DFT results

HSEsol run on Al6P2As3Sb in Pmm2 finished: calculated largest energy gap near the Fermi level = 1.425 eV, calculated gap between the highest occupied and lowest unoccupied levels = 1.425 eV